First-principles data

HSE06 predicts that TaSbO5 [P2/c] has a unit cell volume of 658.0 Å³, a number of atoms in the cell of 56 and a volume per atom of 11.75 Å³.
HSE06 gives Sr2CuTaO6 [I4/m] a unit cell volume of 242.0 Å³ and a number of atoms in the cell of 20.
r2SCAN gives Mg4Se3S [R3m] a unit cell volume (hexagonal axes) of 759.4 Å³ and a number of formula units Z of 3.
r2SCAN gives PdPtAg [Imm2] a unit cell volume of 94.38 Å³ and a number of atoms in the cell of 6.
r2SCAN predicts that Ag [R-3m] has a unit cell volume (hexagonal axes) of 155.7 Å³ and a number of atoms in the cell of 9.
PBEsol gives NiBaSTe [Pmm2] a unit cell volume of 198.4 Å³ and a number of formula units Z of 2.
HSE06 predicts that BaNaAs [P-62m] has a unit cell volume of 271.9 Å³ and a number of formula units Z of 3.
PBEsol gives ZnPb2S2Se [P-3m1] a unit cell volume (Z = 1) of 137.4 Å³.
EAM (force field) predicts that WCu [R-3m] has a unit cell volume (hexagonal axes) of 90.88 Å³, a number of formula units Z of 3 and a volume per atom of 15.15 Å³.
r2SCAN predicts that ordered Sc0.5In0.5N [P4/mmm] has a unit cell volume of 48.16 Å³ and a number of atoms in the cell of 4.
r2SCAN gives TlCO3 [Cmcm] a unit cell volume of 288.2 Å³ and a number of atoms in the cell of 20.
PET-OMat-S (machine-learned potential) gives TiNb3Ta2C6 [Pm] a unit cell volume (12 atoms) of 134.1 Å³.
r2SCAN gives KC3ON4H [P21/c] a unit cell volume of 472.8 Å³ and a number of atoms in the cell of 40.
r2SCAN predicts that Ru3Pt [Pm-3m] has a unit cell volume of 55.62 Å³ and a number of formula units Z of 1.
HSE06 predicts that A15 V3Si [Pm-3n] has a unit cell volume (8 atoms) of 101.4 Å³ and a volume per atom of 12.67 Å³.
r2SCAN predicts that SrLa3Mg4 [Pmmm] has a unit cell volume of 261.9 Å³ and a number of formula units Z of 1.
r2SCAN predicts that Ag5TmBa2S6 [C2/m] has a unit cell volume of 646.2 Å³, a number of formula units Z of 2 and a volume per atom of 23.08 Å³.
HSE06 gives Bi2Tl2Ca [P63/mmc] a unit cell volume (10 atoms) of 364.1 Å³ and a volume per atom of 36.41 Å³.
PBEsol gives Tl2GaHf [Fmmm] a unit cell volume (Z = 4) of 335.4 Å³.
r2SCAN+rVV10 predicts that ReTaO6 [Cm] has a unit cell volume (Z = 2) of 216.8 Å³.
r2SCAN gives Zn2PdMg3 [P4/mmm] a unit cell volume of 100.4 Å³ and a number of atoms in the cell of 6.
r2SCAN+SOC predicts that IrRu5CrTi [Amm2] has a unit cell volume of 218.3 Å³ and a number of atoms in the cell of 16.
r2SCAN+rVV10 gives GaBaSi [P-6m2] a unit cell volume of 79.17 Å³, a number of atoms in the cell of 3 and a volume per atom of 26.39 Å³.
LDA gives MgNiP [P-6m2] a unit cell volume of 42.42 Å³, a number of formula units Z of 1 and a volume per atom of 14.14 Å³.